Computed values

According to HSE, Cuᵢ migration in zinc telluride [F4̄3m] (zinc-blende, q=+1) has a migration barrier (in all three dimensions) of 0.19 eV.